Simulation summary

HSE06 with spin-orbit coupling where it matters, averaged at 300 K gives Sr2ZnN2 in I4/mmm an average effective mass of holes with the HSE06 hybrid functional of 1.08 m0.